Calculated properties

- RhNi4 (I4/mmm), -2% biaxial strain in the (001) plane: rVV10 (remark: doubtful: differences from other cells or methods may come from unequal k-meshes, smearings or other settings) magnetocrystalline anisotropy (positive for an easy axis) 0.025 meV/atom, magnetocrystalline anisotropy per volume (positive for an easy axis) 0.339 MJ/m³
- trigonal Co2NiPt3 (P3m1): DFT-PBEsol (remark: doubtful) magnetocrystalline anisotropy (positive for an easy axis) 0.485 meV/atom, magnetocrystalline anisotropy per volume (positive for an easy axis) 5.936 MJ/m³
- hexagonal Co4FeNi (P6/mmm), on the lattice of FeCo4Pt: DFT-PBEsol (remark: doubtful) magnetocrystalline anisotropy (positive for an easy axis) -0.099 meV/atom, magnetocrystalline anisotropy per volume (positive for an easy axis) -1.382 MJ/m³